DFT results

formula, symmetry, method, remark, result
Tb6Br7, C2/m, HSE, 4f levels left out, computed band gap 0.00 eV
rock-salt GdO, -, r²SCAN, -, density 9.94 g/cm³; cohesive energy 6.39 eV/atom; states at Fermi level 0.37 per eV per atom